First-principles data

Crystal	Symmetry	Case	Theory	Mean IS (vs. metallic Ru) [mm/s]
Al5Ru6Zr	#71	99Ru Mössbauer parameters	r2SCAN	-0.37
ZnRu5W2B2	#127	99Ru Mössbauer parameters	r2SCAN	-0.20
Ru7La2B8	#84	99Ru Mössbauer parameters	r2SCAN	-0.23
Ru3ZrY2	#65	99Ru Mössbauer parameters	r2SCAN	-0.14